DFT results

(010) orthorhombic Co<sub>6</sub>Ni<sub>3</sub>Cu surface (Amm2, no. 38), 12.3-Å-thick slab by PBEsol+DMFT → electronic heat capacity coefficient 218.9 mJ/(mol K²)
hexagonal BaYGe<sub>4</sub>N<sub>7</sub> (P6<sub>3</sub>mc, no. 186) by r²SCAN → molar heat capacity at constant volume at 50 K 40 J/(mol K), molar heat capacity at constant volume at 100 K 103 J/(mol K), molar heat capacity at constant volume at 200 K 185 J/(mol K), molar heat capacity at constant volume at 298 K 234 J/(mol K), molar heat capacity at constant volume at 600 K 294 J/(mol K), molar heat capacity at constant volume at 1000 K 312 J/(mol K)
monoclinic Ca<sub>2</sub>ScMoO<sub>6</sub> (C2/m, no. 12) by PBEsol+DMFT → electronic heat capacity coefficient 25.57 mJ/(mol K²)
tetragonal Fe<sub>6</sub>Zn<sub>2</sub>C (P4/mmm, no. 123) by r²SCAN → convex hull distance ΔE<sub>hull</sub> 87 meV per atom, cohesive energy (E<sub>coh</sub>) 4.21 eV per atom, D(E<sub>F</sub>) 0.59 per eV per atom, γ<sub>bare</sub> 12.51 mJ/(mol K²), D<sub>calc</sub> 7.69 g cm⁻³
orthorhombic Ti<sub>12</sub>CuSn<sub>3</sub> (Pmmm, no. 47) by r²SCAN → convex hull distance ΔE<sub>hull</sub> 35 meV per atom, cohesive energy (E<sub>coh</sub>) 4.61 eV per atom, D(E<sub>F</sub>) 0.98 per eV per atom, γ<sub>bare</sub> 37.0 mJ/(mol K²), D<sub>calc</sub> 5.93 g cm⁻³, SOC-corrected formation energy -0.245 eV per atom
monoclinic HfZrVTe<sub>6</sub> (Cm, no. 8) by PBEsol+DMFT → electronic heat capacity coefficient 55.431 mJ/(mol K²)
orthorhombic Sr<sub>2</sub>Au<sub>3</sub>As (Imm2, no. 44) by r2SCAN, harmonic → upper-to-lower edge frequency ratio of the lowest phonon band gap (r2SCAN, 1 if no gap) 1.18, r2SCAN zero-point vibrational energy 17.4 meV per atom, entropy of lattice vibrations at 298 K at the r2SCAN level 286.2 J/(mol K)
CaAg8In4 (I4/mmm) by r²SCAN → convex hull distance ΔE<sub>hull</sub> 80 meV per atom, cohesive energy (E<sub>coh</sub>) 2.76 eV per atom, D(E<sub>F</sub>) 0.30 per eV per atom, γ<sub>bare</sub> 9.2 mJ/(mol K²), D<sub>calc</sub> 8.50 g cm⁻³